compound & symmetry & functional & result \\
\hline
Ag2Rh2Sr5 & Cmce & r²SCAN & E_hull 59 meV atom⁻¹; cohesive energy 3.04 eV per atom; electronic DOS g(EF) 0.51 per eV per atom; bare electronic specific heat coefficient γ 10.80 mJ/(mol K²); ρ 5.25 g/cc \\
AgHgVO4 & C2/c & r2SCAN, harmonic, at constant volume & harmonic heat capacity at 298 K by r2SCAN 138.6 J/(mol K) \\
Al12PdY4 & Im-3m & r²SCAN & E_hull 7 meV atom⁻¹; cohesive energy 4.30 eV per atom; electronic DOS g(EF) 0.25 per eV per atom; bare electronic specific heat coefficient γ 10.0 mJ/(mol K²); ρ 4.07 g/cc \\
AlNi3Sn & P2/m & PET-MAD, harmonic, at constant volume, on a structure that the potential relaxed and DFT didn't & MLIP harmonic CV(298 K) 114.5 J/(mol K) \\